Simulation summary

β-FeMoO4 (C2/m) by r²SCAN+U shifted to the HSE06 gap -> calculated onset above band gap 0.28 eV, onset of direct absorption at 10 per μm 3.19 eV, direct absorption at 589 nm 0.00 per μm, efficiency of an ideal solar cell 0.5 μm thick by direct absorption 10.7 %
pyrite-type MgTe2 by r²SCAN+rVV10 -> formation energy -0.71 eV per atom
Ru2FeSn (Fm-3m) by HSE06 -> calculated band gap 0.00 eV
HfTiAl2 (P4/mmm), +3% shear strain between [001] and [110] by PET-MAD-S 1.6 (machine-learned potential) -> lowest optical phonon at the zone centre (negative if imaginary) 201.8 cm⁻¹
L12 Ni3Fe, Pd atom occupying a Ni lattice site, 1 in 24 by PBEsol -> substitution energy 0.27 eV
Zr3NbBi (C2/m) by r2SCAN -> field gradient Vzz (Nb) -5.09 ×10²¹ V/m², field gradient's asymmetry (Nb) 0.85, quadrupole coupling size (Nb) 39.4 MHz, highest NQR line (Nb) 6.16 MHz, field gradient Vzz (Bi) 14.1 ×10²¹ V/m², field gradient's asymmetry (Bi) 0.22
SnSb2F8 (C2/m) by r2SCAN -> r2SCAN gap without the coupling 3.57 eV
(001) Ba6Mn5O16 surface (Cmce), a half-occupied layer of O termination above Mn by r²SCAN+U -> filled surface states above valence top 0.58 eV, empty surface states below conduction bottom 0.29 eV, tensile surface stress averaged over directions 0.1 N/m
zircon (ZrSiO4), pair made of a N atom occupying an O lattice site and a N atom occupying an O lattice site by HSE06 (remark: the host may rearrange around N_O–N_O(+3)) -> net spin moment (charge +3) 1 μB
CsBa5Ta4Nb2O18 (P4/mmm) by r²SCAN, from the optical spectrum -> plasma energy of the free electrons 3.97 eV
β-Sr2CrO4 (Pna21), (100) surface, ending in O over Sr (out of SrO) and SrO and, on the other side, ending in O (out of SrO) over Sr, SrO2, Cr, O, O, Cr, SrO2, O, Sr, SrO, SrO, O, Cr, O, O and CrO by r²SCAN+U -> mean surface energy 0.92 J/m², filled surface states above valence top 0.21 eV, mean tensile surface stress averaged over directions 0.3 N/m
Gd2Ag2SeS3 (Cm) by r2SCAN -> Neel temperature 4.1 K, mean field temperature 6.6 K, Curie Weiss temperature -3.8 K, magnon bandwidth 0.65 meV, fastest magnon speed 0.23 km/s, slowest magnon speed 0.10 km/s
Ba2CaMg3Sn4 (P-4m2) by r2SCAN -> field gradient Vzz (Ba) 3.89 ×10²¹ V/m², field gradient's asymmetry (Ba) 0.71, quadrupole coupling size (Ba) 22.2 MHz, highest NQR line (Ba) 12.0 MHz, field gradient Vzz (Ca) -0.69 ×10²¹ V/m², field gradient's asymmetry (Ca) 0.00
MgPt2Ag (P4/mmm) by r2SCAN -> reflectance (450 nm) 53 %, reflectance (550 nm) 55 %, reflectance (633 nm) 58 %, reflectance (650 nm) 58 %
YMg3Cu2 (P63/mmc) by r2SCAN -> plasma frequency 4.24 eV, rms Fermi velocity 4.42 ×10⁵ m/s, resistivity times mean free path 13.4 ×10⁻¹⁶ Ω m², lowest plasma frequency 4.13 eV, highest plasma frequency 4.29 eV, resistivity times mean free path along best axis 13.0 ×10⁻¹⁶ Ω m²
(110) Ti4TaRu surface (C2/m), 11.6 Å film by LDA (remark: doubtful: it includes the strain energy of another functional's geometry) -> surface energy 2.39 J/m²